First-principles data

[r2SCAN+rVV10 shifted to the HSE06 gap] EuCl2·2H2O [C2/c, monoclinic]: refractive index at 589 nm in a direction 14° from the a axis = 1.69, refractive index at 589 nm for light polarized along b = 1.70, principal index of refraction at λ = 589 nm with vibration direction 30° from c = 1.74
[r2SCAN+D4] FrNa2P (francium sodium phosphide) [Pmmn, orthorhombic], neutral Fr monovacancy (V_Fr), 32 atoms per supercell: net spin magnetisation per cell = 1 μ_B, maximum atom-resolved spin moment = 0.139 μ_B
[r2SCAN + SOC] La2SrS2F4 [I4/mmm, tetragonal], n-type conduction: highest power factor normalised by the relaxation time at 300 K = 4.9 ×10¹⁰ W/(m K² s), highest power factor normalised by the relaxation time at 600 K = 11 ×10¹⁰ W/(m K² s), highest power factor normalised by the relaxation time at 900 K = 16 ×10¹⁰ W/(m K² s)
[r2SCAN+rVV10] C4H4ClNOS [P21/c]: average QTAIM atomic volume of C = 8.9 Å3, average QTAIM atomic volume of H = 5.6 Å3, average QTAIM atomic volume of O = 16.5 Å3, average QTAIM atomic volume of N = 11.0 Å3, average QTAIM atomic volume of S = 22.9 Å3, average QTAIM atomic volume of Cl = 29.8 Å3